First-principles data

Task: estimate the r2SCAN result for LaPd2Bi2 in P4/nmm.
Answer: cell volume V 249.1 Å³ and number of formula units Z 2

Task: estimate the PBE+D3(BJ) result for In4TeSe2S in P3m1.
Answer: cell volume V 477.6 Å³ and number of formula units Z 2

Task: estimate the r2SCAN result for AgPdTe in P4/nmm.
Answer: cell volume V 123.8 Å³ and number of formula units Z 2

Task: estimate the BLYP result for TiHfO4 in P-4m2.
Answer: cell volume V (6 atoms) 67.26 Å³

Task: estimate the HSE06 result for Ga2Y3Ge2 in C2/m.
Answer: cell volume V (Z = 2) 310.1 Å³

Q: What does r2SCAN give for Fe7Ge in I4/mmm?
A: The cell volume V is 193.9 Å³ and the number of formula units Z is 2.

Task: estimate the r²SCAN+rVV10 result for C14H19NO5S in P21.
Answer: cell volume V 735.2 Å³ and number of formula units Z 2

Task: estimate the r²SCAN+D3(BJ) result for NbMoSSe3 in P3m1.
Answer: cell volume V (Z = 1) 123.6 Å³

Q: What does HSE06 give for GaTl2CsF6 in P21/m?
A: The cell volume V (20 atoms) is 394.4 Å³.

Task: estimate the HSE06 result for Lu3Li3Se5S in Cm.
Answer: cell volume V (24 atoms) 522.1 Å³

Task: estimate the LDA result for YMg2PO6 in R3.
Answer: cell volume V (hexagonal axes, Z = 3) 299.5 Å³ and volume per atom 9.985 Å³

Task: estimate the rVV10+U result for Zn4Se2STe in Pm.
Answer: cell volume V 192.3 Å³ and number of formula units Z 1

Q: What does PBEsol give for YMg4Ca5 in P4/mmm?
A: The cell volume V (10 atoms) is 313.0 Å³.

Task: estimate the MACE-MPA-0 (machine-learned potential) result for 1:2 ordered perovskite Ta2CaBa3O9.
Answer: cell volume V (15 atoms) 227.5 Å³

Q: What does r²SCAN+rVV10 give for MnPSe4 in C2/m?
A: The cell volume V is 255.9 Å³ and the number of formula units Z is 2.

Q: What does SOGGA11 give for SrRa2S3 in Immm?
A: The cell volume V (Z = 2) is 412.7 Å³ and the volume per atom is 34.39 Å³.

Q: What does HSE06+D3 give for rutile ZnF2 in P42/mnm?
A: The cell volume V is 69.30 Å³, the number of formula units Z is 2 and the volume per atom is 11.55 Å³.

Q: What does HSE06 give for OsBa2H6 in Fm-3m?
A: The cell volume V (Z = 4) is 519.1 Å³.

Q: What does r2SCAN give for RuCaF6 in P312?
A: The cell volume V (Z = 1) is 115.9 Å³.

Task: estimate the r2SCAN result for MgAlBO4 in Imma.
Answer: cell volume V 220.6 Å³, number of formula units Z 4 and volume per atom 7.880 Å³

Task: estimate the r²SCAN+rVV10 result for C14H9N3O3 in P21.
Answer: cell volume V (58 atoms) 569.6 Å³ and volume per atom 9.820 Å³

Q: What does r2SCAN give for MnNb2Hf in Immm?
A: The cell volume V (8 atoms) is 135.1 Å³ and the volume per atom is 16.89 Å³.

Q: What does HSE06 give for La3CsP2Se2 in R-3m?
A: The cell volume V (hexagonal axes) is 760.1 Å³ and the number of atoms in the cell is 24.

Task: estimate the r2SCAN result for Zn2CuRh5B2 in P4/mbm.
Answer: cell volume V 243.0 Å³ and number of formula units Z 2